Calculated properties

When SrCaZnP2 [Cmc2_1] (evaluated at temperature T = 300 K) is calculated with r2SCAN, the 3rd-order/2nd-order force ratio in percent for thermal displacements with classical statistics is 18, the 100 × τ_4ph⁻¹/τ_total⁻¹ for heat-carrying modes is 6 and the percent of lattice heat conduction due to interband phonon tunneling is 5. When InRh5S8 [F-43m] (at 300 K) is calculated with r2SCAN, the 3rd-order/2nd-order force ratio in percent for thermal displacements with classical statistics is 17, the 100 × τ_4ph⁻¹/τ_total⁻¹ for heat-carrying modes is 3 and the percent of lattice heat conduction due to interband phonon tunneling is 5. We ran r2SCAN+U on BiMnO3 [C2/c] (at 300 K) and found that its 3rd-order/2nd-order force ratio in percent for thermal displacements with classical statistics is 16, its 100 × τ_4ph⁻¹/τ_total⁻¹ for heat-carrying modes is 14 and its percent of lattice heat conduction due to interband phonon tunneling is 21. We ran r2SCAN on KBeP3O9 [P212121] (at 300 K) and found that its 3rd-order/2nd-order force ratio in percent for thermal displacements with classical statistics is 13. We ran r2SCAN on AuGeSiP3 [Cm] (evaluated at temperature T = 300 K) and found that its 3rd-order/2nd-order force ratio in percent for thermal displacements with classical statistics is 17, its 100 × τ_4ph⁻¹/τ_total⁻¹ for heat-carrying modes is 11 and its percent of lattice heat conduction due to interband phonon tunneling is 1. When KPd2O3 [R-3m] (evaluated at temperature T = 600 K) is calculated with r2SCAN, the 3rd-order/2nd-order force ratio in percent for thermal displacements with classical statistics is 22, the 100 × τ_4ph⁻¹/τ_total⁻¹ for heat-carrying modes is 17 and the percent of lattice heat conduction due to interband phonon tunneling is 8. When SrMg3(P2O7)2 [P2_1/c] (evaluated at temperature T = 300 K) is calculated with r2SCAN, the 3rd-order/2nd-order force ratio in percent for thermal displacements with classical statistics is 13, the 100 × τ_4ph⁻¹/τ_total⁻¹ for heat-carrying modes is 5 and the percent of lattice heat conduction due to interband phonon tunneling is 14. We ran r2SCAN+rVV10 on CaSnSe3 [R-3] (evaluated at temperature T = 600 K) and found that its 3rd-order/2nd-order force ratio in percent for thermal displacements with classical statistics is 28, its 100 × τ_4ph⁻¹/τ_total⁻¹ for heat-carrying modes is 10 and its percent of lattice heat conduction due to interband phonon tunneling is 22. When delafossite SmCuO2 (evaluated at temperature T = 600 K) is calculated with r2SCAN, the 3rd-order/2nd-order force ratio in percent for thermal displacements with classical statistics is 29, the 100 × τ_4ph⁻¹/τ_total⁻¹ for heat-carrying modes is 34 and the percent of lattice heat conduction due to interband phonon tunneling is 4. When brownmillerite-type Ca2MnFeO5 (evaluated at temperature T = 300 K) is calculated with r2SCAN+U, the 3rd-order/2nd-order force ratio in percent for thermal displacements with classical statistics is 17, the 100 × τ_4ph⁻¹/τ_total⁻¹ for heat-carrying modes is 6 and the percent of lattice heat conduction due to interband phonon tunneling is 17. When Sr3PbNiO6 [R-3c] (evaluated at temperature T = 300 K) is calculated with r2SCAN+U, the 3rd-order/2nd-order force ratio in percent for thermal displacements with classical statistics is 16, the 100 × τ_4ph⁻¹/τ_total⁻¹ for heat-carrying modes is 4 and the percent of lattice heat conduction due to interband phonon tunneling is 10. We ran r2SCAN on Ta5Ge3 [I4/mcm] (at 300 K) and found that its 3rd-order/2nd-order force ratio in percent for thermal displacements with classical statistics is 11, its 100 × τ_4ph⁻¹/τ_total⁻¹ for heat-carrying modes is 4 and its percent of lattice heat conduction due to interband phonon tunneling is 2. When sodium iron trifluoride (NaFeF3) [Cmcm] (evaluated at temperature T = 300 K) is calculated with r2SCAN+U, the 3rd-order/2nd-order force ratio in percent for thermal displacements with classical statistics is 24, the 100 × τ_4ph⁻¹/τ_total⁻¹ for heat-carrying modes is 18 and the percent of lattice heat conduction due to interband phonon tunneling is 24. When Ba2CuO2F2 [I4/mmm] (evaluated at temperature T = 300 K) is calculated with r2SCAN, the 3rd-order/2nd-order force ratio in percent for thermal displacements with classical statistics is 19, the 100 × τ_4ph⁻¹/τ_total⁻¹ for heat-carrying modes is 11 and the percent of lattice heat conduction due to interband phonon tunneling is 7. When iron(III) phosphite (Fe2(HPO3)3) [P6_3/m] (evaluated at temperature T = 600 K) is calculated with r2SCAN+U, the 3rd-order/2nd-order force ratio in percent for thermal displacements with classical statistics is 21. We ran r2SCAN on AuGaS2 [Cc] (at 600 K) and found that its 3rd-order/2nd-order force ratio in percent for thermal displacements with classical statistics is 27, its 100 × τ_4ph⁻¹/τ_total⁻¹ for heat-carrying modes is 30 and its percent of lattice heat conduction due to interband phonon tunneling is 8. We ran r2SCAN on BiGaCrO6 [P42nm] (at 600 K) and found that its 3rd-order/2nd-order force ratio in percent for thermal displacements with classical statistics is 20, its 100 × τ_4ph⁻¹/τ_total⁻¹ for heat-carrying modes is 7 and its percent of lattice heat conduction due to interband phonon tunneling is 18. We ran r2SCAN on hydrogen hexatitanate (Ti6O11(OH)2) [C2/m] (evaluated at temperature T = 300 K) and found that its 3rd-order/2nd-order force ratio in percent for thermal displacements with classical statistics is 16. We ran r2SCAN on calcium gallate (CaGa2O4) [P2_1/c] (evaluated at temperature T = 600 K) and found that its 3rd-order/2nd-order force ratio in percent for thermal displacements with classical statistics is 24, its 100 × τ_4ph⁻¹/τ_total⁻¹ for heat-carrying modes is 26 and its percent of lattice heat conduction due to interband phonon tunneling is 59. When BaCu(CO3)F2 [Pbcm] (at 300 K) is calculated with r2SCAN, the 3rd-order/2nd-order force ratio in percent for thermal displacements with classical statistics is 15, the 100 × τ_4ph⁻¹/τ_total⁻¹ for heat-carrying modes is 11 and the percent of lattice heat conduction due to interband phonon tunneling is 18. When Y3CrS6 [Pnnm] (evaluated at temperature T = 300 K) is calculated with r2SCAN, the 3rd-order/2nd-order force ratio in percent for thermal displacements with classical statistics is 15, the 100 × τ_4ph⁻¹/τ_total⁻¹ for heat-carrying modes is 7 and the percent of lattice heat conduction due to interband phonon tunneling is 13. We ran r2SCAN+U on LaCoIrO6 [P312] (evaluated at temperature T = 600 K) and found that its 3rd-order/2nd-order force ratio in percent for thermal displacements with classical statistics is 21, its 100 × τ_4ph⁻¹/τ_total⁻¹ for heat-carrying modes is 11 and its percent of lattice heat conduction due to interband phonon tunneling is 10. When ordered Hf0.75Zr0.25O2 [P1] (evaluated at temperature T = 600 K) is calculated with r2SCAN, the 3rd-order/2nd-order force ratio in percent for thermal displacements with classical statistics is 17, the 100 × τ_4ph⁻¹/τ_total⁻¹ for heat-carrying modes is 5 and the percent of lattice heat conduction due to interband phonon tunneling is 14. When Ba3Se2S [C2/c] (evaluated at temperature T = 600 K) is calculated with r2SCAN+rVV10, the 3rd-order/2nd-order force ratio in percent for thermal displacements with classical statistics is 26 and the 100 × τ_4ph⁻¹/τ_total⁻¹ for heat-carrying modes is 15. When Ba3SiO [Pnma] (evaluated at temperature T = 300 K) is calculated with r2SCAN+rVV10, the 3rd-order/2nd-order force ratio in percent for thermal displacements with classical statistics is 20, the 100 × τ_4ph⁻¹/τ_total⁻¹ for heat-carrying modes is 12 and the percent of lattice heat conduction due to interband phonon tunneling is 17. We ran r2SCAN+U on Mn6OF11 [C2] (evaluated at temperature T = 300 K) and found that its 3rd-order/2nd-order force ratio in percent for thermal displacements with classical statistics is 24 and its 100 × τ_4ph⁻¹/τ_total⁻¹ for heat-carrying modes is 13. We ran r2SCAN+U on mullite-type YMn2O5 (evaluated at temperature T = 600 K) and found that its 3rd-order/2nd-order force ratio in percent for thermal displacements with classical statistics is 19, its 100 × τ_4ph⁻¹/τ_total⁻¹ for heat-carrying modes is 6 and its percent of lattice heat conduction due to interband phonon tunneling is 12. We ran r2SCAN on MgSiF6 [R-3] (at 600 K) and found that its 3rd-order/2nd-order force ratio in percent for thermal displacements with classical statistics is 19, its 100 × τ_4ph⁻¹/τ_total⁻¹ for heat-carrying modes is 37 and its percent of lattice heat conduction due to interband phonon tunneling is 14. We ran r2SCAN on NbO [Pm-3m] (at 600 K) and found that its 3rd-order/2nd-order force ratio in percent for thermal displacements with classical statistics is 20, its 100 × τ_4ph⁻¹/τ_total⁻¹ for heat-carrying modes is 25 and its percent of lattice heat conduction due to interband phonon tunneling is 2. When CaGe(BO3)2 [R-3] (evaluated at temperature T = 300 K) is calculated with r2SCAN, the 3rd-order/2nd-order force ratio in percent for thermal displacements with classical statistics is 12, the 100 × τ_4ph⁻¹/τ_total⁻¹ for heat-carrying modes is 4 and the percent of lattice heat conduction due to interband phonon tunneling is 2. When Ca2BN2F [Pnma] (evaluated at temperature T = 300 K) is calculated with r2SCAN, the 3rd-order/2nd-order force ratio in percent for thermal displacements with classical statistics is 17, the 100 × τ_4ph⁻¹/τ_total⁻¹ for heat-carrying modes is 11 and the percent of lattice heat conduction due to interband phonon tunneling is 10. When gallium selenite (Ga2(SeO3)3) [P6_3/m] (evaluated at temperature T = 600 K) is calculated with r2SCAN, the 3rd-order/2nd-order force ratio in percent for thermal displacements with classical statistics is 20, the 100 × τ_4ph⁻¹/τ_total⁻¹ for heat-carrying modes is 13 and the percent of lattice heat conduction due to interband phonon tunneling is 18.